DFT results

Hole carriers in tetragonal LiRh2Si2 in P4/mbm was studied in r²SCAN with spin–orbit coupling (remark: The undoped crystal's own electrons and holes change the coefficient by 10 μV/K or more up to 10²¹ per cm³ at 300 K, up to 10²¹ at 600 K and up to 10²¹ at 900 K, and the second set's often at heavier doping and lower temperature too. Those values hang on the overlap, and on giving electrons and holes the same relaxation time. HSE06 gives these bands no gap), where its S (900 K, doping 1e+18 cm⁻³) equals 6 μV K⁻¹, its S (900 K, doping 1e+19 cm⁻³) equals 6 μV K⁻¹, its S (900 K, doping 1e+20 cm⁻³) equals 6 μV K⁻¹ and its S (900 K, doping 1e+21 cm⁻³) equals 7 μV K⁻¹.
Within HSE06 with spin–orbit coupling, hole carriers in orthorhombic InAlS3 in Cmc21 is found to have a S (900 K, doping 1e+18 cm⁻³) of 750 μV K⁻¹, a S (900 K, doping 1e+19 cm⁻³) of 552 μV K⁻¹, a S (900 K, doping 1e+20 cm⁻³) of 355 μV K⁻¹ and a S (900 K, doping 1e+21 cm⁻³) of 168 μV K⁻¹.
Hole carriers in tetragonal HoBi2O4Cl in P4/mmm was studied in HSE, where its S (900 K, doping 1e+18 cm⁻³) equals 731 μV K⁻¹, its S (900 K, doping 1e+19 cm⁻³) equals 533 μV K⁻¹, its S (900 K, doping 1e+20 cm⁻³) equals 338 μV K⁻¹ and its S (900 K, doping 1e+21 cm⁻³) equals 163 μV K⁻¹.
Within r²SCAN with spin–orbit coupling, n-type carriers in triclinic NH4Ge3O4(BO4) in P-1 is found to have a S (900 K, doping 1e+18 cm⁻³) of -548 μV K⁻¹, a S (900 K, doping 1e+19 cm⁻³) of -351 μV K⁻¹ and a S (900 K, doping 1e+20 cm⁻³) of -167 μV K⁻¹.
Within HSE06 with spin–orbit coupling, n-type carriers in monoclinic Sr6Cu(CN2)2N3 in P21/c is found to have a S (900 K, doping 1e+18 cm⁻³) of -680 μV K⁻¹, a S (900 K, doping 1e+19 cm⁻³) of -482 μV K⁻¹, a S (900 K, doping 1e+20 cm⁻³) of -288 μV K⁻¹ and a S (900 K, doping 1e+21 cm⁻³) of -117 μV K⁻¹.
Holes in CsC4O3N2H4I in P-1 was studied in HSE06 with spin–orbit coupling, where its S (900 K, doping 1e+18 cm⁻³) equals 755 μV K⁻¹, its S (900 K, doping 1e+19 cm⁻³) equals 556 μV K⁻¹, its S (900 K, doping 1e+20 cm⁻³) equals 358 μV K⁻¹ and its S (900 K, doping 1e+21 cm⁻³) equals 157 μV K⁻¹.
Within HSE06 with spin–orbit coupling, holes in C2H9NO6P2 in P-1 is found to have a S (900 K, doping 1e+18 cm⁻³) of 778 μV K⁻¹, a S (900 K, doping 1e+19 cm⁻³) of 579 μV K⁻¹, a S (900 K, doping 1e+20 cm⁻³) of 381 μV K⁻¹ and a S (900 K, doping 1e+21 cm⁻³) of 183 μV K⁻¹.
Within HSE06 with spin–orbit coupling, n-type carriers in orthorhombic BaZnZr2N4 in Cmcm is found to have a S (900 K, doping 1e+18 cm⁻³) of -562 μV K⁻¹, a S (900 K, doping 1e+19 cm⁻³) of -365 μV K⁻¹ and a S (900 K, doping 1e+20 cm⁻³) of -180 μV K⁻¹.
Within HSE06 with spin–orbit coupling, holes in ε-Ag2V4O11 in C2/m is found to have a S (900 K, doping 1e+18 cm⁻³) of 784 μV K⁻¹, a S (900 K, doping 1e+19 cm⁻³) of 586 μV K⁻¹, a S (900 K, doping 1e+20 cm⁻³) of 388 μV K⁻¹ and a S (900 K, doping 1e+21 cm⁻³) of 191 μV K⁻¹.
Within HSE06 with spin–orbit coupling, holes in MgHg2Cd2Se5 in I-4m2 is found to have a S (900 K, doping 1e+18 cm⁻³) of 547 μV K⁻¹, a S (900 K, doping 1e+19 cm⁻³) of 466 μV K⁻¹, a S (900 K, doping 1e+20 cm⁻³) of 274 μV K⁻¹ and a S (900 K, doping 1e+21 cm⁻³) of 108 μV K⁻¹.
N-type carriers in tetragonal LuAlO3 in I4/mcm was studied in HSE06 with spin–orbit coupling, where its S (900 K, doping 1e+18 cm⁻³) equals -590 μV K⁻¹, its S (900 K, doping 1e+19 cm⁻³) equals -392 μV K⁻¹, its S (900 K, doping 1e+20 cm⁻³) equals -202 μV K⁻¹ and its S (900 K, doping 1e+21 cm⁻³) equals -63 μV K⁻¹.
Within r²SCAN with spin–orbit coupling, hole carriers in monoclinic SbO2F in Cc (remark: The holes are so heavy that they may hop rather than move in bands, which the calculation assumes) is found to have a S (900 K, doping 1e+18 cm⁻³) of 904 μV K⁻¹, a S (900 K, doping 1e+19 cm⁻³) of 706 μV K⁻¹, a S (900 K, doping 1e+20 cm⁻³) of 507 μV K⁻¹ and a S (900 K, doping 1e+21 cm⁻³) of 310 μV K⁻¹.
Electrons in Ag5ScF8 in C2 was studied in r²SCAN with spin–orbit coupling, where its S (900 K, doping 1e+18 cm⁻³) equals -555 μV K⁻¹, its S (900 K, doping 1e+19 cm⁻³) equals -360 μV K⁻¹ and its S (900 K, doping 1e+20 cm⁻³) equals -174 μV K⁻¹.
Within r²SCAN with spin–orbit coupling, hole carriers in B2 TiRu (remark: The undoped crystal's own electrons and holes change the coefficient by 10 μV/K or more up to 10²¹ per cm³ at 300 K, up to 10²¹ at 600 K and up to 10²¹ at 900 K, and the second set's often at heavier doping and lower temperature too. Those values hang on the overlap, and on giving electrons and holes the same relaxation time. HSE06 gives these bands no gap) is found to have a S (900 K, doping 1e+18 cm⁻³) of 10 μV K⁻¹, a S (900 K, doping 1e+19 cm⁻³) of 10 μV K⁻¹, a S (900 K, doping 1e+20 cm⁻³) of 10 μV K⁻¹ and a S (900 K, doping 1e+21 cm⁻³) of 11 μV K⁻¹.
N-type carriers in monoclinic Na2Cu4S3 in C2/m was studied in r²SCAN with spin–orbit coupling (remark: The undoped crystal's own electrons and holes change the coefficient by 10 μV/K or more up to 10¹⁸ per cm³ at 300 K, up to 10²⁰ at 600 K and up to 10²⁰ at 900 K, and the second set's often at heavier doping and lower temperature too. Those values, of which some even have their sign reversed, hang on the gap, and on giving electrons and holes the same relaxation time. r2SCAN usually makes a gap too narrow. HSE06 gives these bands a gap of 0.78 eV), where its S (900 K, doping 1e+18 cm⁻³) equals 54 μV K⁻¹, its S (900 K, doping 1e+19 cm⁻³) equals 34 μV K⁻¹, its S (900 K, doping 1e+20 cm⁻³) equals -110 μV K⁻¹ and its S (900 K, doping 1e+21 cm⁻³) equals -81 μV K⁻¹.
Within r²SCAN with spin–orbit coupling, hole carriers in rhombohedral ZnSnF6 in R-3 is found to have a S (900 K, doping 1e+18 cm⁻³) of 864 μV K⁻¹, a S (900 K, doping 1e+19 cm⁻³) of 665 μV K⁻¹, a S (900 K, doping 1e+20 cm⁻³) of 467 μV K⁻¹ and a S (900 K, doping 1e+21 cm⁻³) of 267 μV K⁻¹.
Within r²SCAN with spin–orbit coupling, hole carriers in triclinic C16H16CdN6O8 in P-1 (remark: The holes are so heavy that they may hop rather than move in bands, which the calculation assumes) is found to have a S (900 K, doping 1e+18 cm⁻³) of 857 μV K⁻¹, a S (900 K, doping 1e+19 cm⁻³) of 659 μV K⁻¹, a S (900 K, doping 1e+20 cm⁻³) of 461 μV K⁻¹ and a S (900 K, doping 1e+21 cm⁻³) of 265 μV K⁻¹.
Within r²SCAN with spin–orbit coupling, holes in YNbRh2Sb2 in Pmn21 (remark: The undoped crystal's own electrons and holes change the coefficient by 10 μV/K or more up to 10¹⁸ per cm³ at 600 K and up to 10¹⁹ at 900 K, and the second set's often at heavier doping and lower temperature too. Those values hang on the gap, and on giving electrons and holes the same relaxation time. HSE06 gives these bands a gap of 1.07 eV) is found to have a S (900 K, doping 1e+18 cm⁻³) of 72 μV K⁻¹, a S (900 K, doping 1e+19 cm⁻³) of 422 μV K⁻¹, a S (900 K, doping 1e+20 cm⁻³) of 297 μV K⁻¹ and a S (900 K, doping 1e+21 cm⁻³) of 152 μV K⁻¹.
Hole carriers in tetragonal CuHg2BSe4 in I-4 was studied in r²SCAN with spin–orbit coupling (remark: The undoped crystal's own electrons and holes change the coefficient by 10 μV/K or more up to 10¹⁹ per cm³ at 300 K, up to 10²⁰ at 600 K and up to 10²⁰ at 900 K, and the second set's often at heavier doping and lower temperature too. Those values, of which some even have their sign reversed, hang on the gap, and on giving electrons and holes the same relaxation time. r2SCAN usually makes a gap too narrow), where its S (900 K, doping 1e+18 cm⁻³) equals -87 μV K⁻¹, its S (900 K, doping 1e+19 cm⁻³) equals -49 μV K⁻¹, its S (900 K, doping 1e+20 cm⁻³) equals 219 μV K⁻¹ and its S (900 K, doping 1e+21 cm⁻³) equals 170 μV K⁻¹.
Within HSE06 with spin–orbit coupling, hole carriers in hexagonal Ba3BiN in P63/mmc is found to have a S (900 K, doping 1e+18 cm⁻³) of 525 μV K⁻¹, a S (900 K, doping 1e+19 cm⁻³) of 342 μV K⁻¹, a S (900 K, doping 1e+20 cm⁻³) of 169 μV K⁻¹ and a S (900 K, doping 1e+21 cm⁻³) of 74 μV K⁻¹.
Within HSE06 with spin–orbit coupling, hole carriers in hexagonal InS in P-6m2 is found to have a S (900 K, doping 1e+18 cm⁻³) of 604 μV K⁻¹, a S (900 K, doping 1e+19 cm⁻³) of 406 μV K⁻¹ and a S (900 K, doping 1e+20 cm⁻³) of 214 μV K⁻¹.
Within HSE06 with spin–orbit coupling, n-type carriers in rhombohedral NaNbO3 in R3c is found to have a S (900 K, doping 1e+18 cm⁻³) of -797 μV K⁻¹, a S (900 K, doping 1e+19 cm⁻³) of -599 μV K⁻¹, a S (900 K, doping 1e+20 cm⁻³) of -402 μV K⁻¹ and a S (900 K, doping 1e+21 cm⁻³) of -213 μV K⁻¹.
Within r²SCAN with spin–orbit coupling, n-type carriers in orthorhombic TlPO4 in Cmcm is found to have a S (900 K, doping 1e+18 cm⁻³) of -498 μV K⁻¹, a S (900 K, doping 1e+19 cm⁻³) of -303 μV K⁻¹ and a S (900 K, doping 1e+20 cm⁻³) of -129 μV K⁻¹.
Within r²SCAN with spin–orbit coupling, electrons in La2MgHfO6 in P21/c is found to have a S (900 K, doping 1e+18 cm⁻³) of -806 μV K⁻¹, a S (900 K, doping 1e+19 cm⁻³) of -607 μV K⁻¹, a S (900 K, doping 1e+20 cm⁻³) of -409 μV K⁻¹ and a S (900 K, doping 1e+21 cm⁻³) of -209 μV K⁻¹.
Within r²SCAN with spin–orbit coupling, hole carriers in monoclinic Ca3Ga2P4 in C2/c is found to have a S (900 K, doping 1e+18 cm⁻³) of 535 μV K⁻¹, a S (900 K, doping 1e+19 cm⁻³) of 340 μV K⁻¹, a S (900 K, doping 1e+20 cm⁻³) of 166 μV K⁻¹ and a S (900 K, doping 1e+21 cm⁻³) of 72 μV K⁻¹.
Hole carriers in hexagonal SrTa4O11 in P6322 was studied in HSE06 with spin–orbit coupling, where its S (900 K, doping 1e+18 cm⁻³) equals 789 μV K⁻¹, its S (900 K, doping 1e+19 cm⁻³) equals 591 μV K⁻¹, its S (900 K, doping 1e+20 cm⁻³) equals 394 μV K⁻¹ and its S (900 K, doping 1e+21 cm⁻³) equals 210 μV K⁻¹.
Within r²SCAN with spin–orbit coupling, n-type carriers in orthorhombic Mg2Si in Pnma (remark: The undoped crystal's own electrons and holes change the coefficient by 10 μV/K or more up to 10²⁰ per cm³ at 300 K, up to 10²¹ at 600 K and up to 10²¹ at 900 K, and the second set's often at heavier doping and lower temperature too. Those values, of which some even have their sign reversed, hang on the overlap, and on giving electrons and holes the same relaxation time. r2SCAN can close a real gap) is found to have a S (900 K, doping 1e+18 cm⁻³) of 10 μV K⁻¹, a S (900 K, doping 1e+19 cm⁻³) of 10 μV K⁻¹, a S (900 K, doping 1e+20 cm⁻³) of 6 μV K⁻¹ and a S (900 K, doping 1e+21 cm⁻³) of -26 μV K⁻¹.
Within HSE06 with spin–orbit coupling, n-type carriers in monoclinic Ti(PO4)F in C2/c is found to have a S (900 K, doping 1e+18 cm⁻³) of -816 μV K⁻¹, a S (900 K, doping 1e+19 cm⁻³) of -617 μV K⁻¹, a S (900 K, doping 1e+20 cm⁻³) of -419 μV K⁻¹ and a S (900 K, doping 1e+21 cm⁻³) of -225 μV K⁻¹.
Within HSE06 with spin–orbit coupling, holes in Ga2S3 in Cm is found to have a S (900 K, doping 1e+18 cm⁻³) of 734 μV K⁻¹, a S (900 K, doping 1e+19 cm⁻³) of 536 μV K⁻¹, a S (900 K, doping 1e+20 cm⁻³) of 337 μV K⁻¹ and a S (900 K, doping 1e+21 cm⁻³) of 142 μV K⁻¹.
Holes in RbLiSO4 in P21/c was studied in HSE06 with spin–orbit coupling (remark: The holes are so heavy that they may hop rather than move in bands, which the calculation assumes), where its S (900 K, doping 1e+18 cm⁻³) equals 869 μV K⁻¹, its S (900 K, doping 1e+19 cm⁻³) equals 671 μV K⁻¹, its S (900 K, doping 1e+20 cm⁻³) equals 473 μV K⁻¹ and its S (900 K, doping 1e+21 cm⁻³) equals 275 μV K⁻¹.
Within r²SCAN with spin–orbit coupling, n-type carriers in tetragonal AgZnVO4 in I-4 is found to have a S (900 K, doping 1e+18 cm⁻³) of -715 μV K⁻¹, a S (900 K, doping 1e+19 cm⁻³) of -517 μV K⁻¹, a S (900 K, doping 1e+20 cm⁻³) of -322 μV K⁻¹ and a S (900 K, doping 1e+21 cm⁻³) of -149 μV K⁻¹.
Hole carriers in rhombohedral Ca3Si9B36C in R3m was studied in HSE06 with spin–orbit coupling, where its S (900 K, doping 1e+18 cm⁻³) equals 701 μV K⁻¹, its S (900 K, doping 1e+19 cm⁻³) equals 503 μV K⁻¹, its S (900 K, doping 1e+20 cm⁻³) equals 306 μV K⁻¹ and its S (900 K, doping 1e+21 cm⁻³) equals 125 μV K⁻¹.